{"formula": "as-grown Ge:Ga (Ga concentration 10^20.41 cm⁻³, growth at 550 °C)", "xc": "HSE (25% exact exchange in Si, 33% in Ge) defect energies with mass action", "remark": "an upper limit", "compensating charge density (log10 of the value in cm⁻³)": 12}